r2SCAN+rVV10 run on Tl3USn2Se6 (C2/m) finished: hole eff. mass (11° from [10−1]) = 0.56 mₑ, hole effective mass along b = 0.79 mₑ, hole eff. mass (8° from [101]) = 1.7 mₑ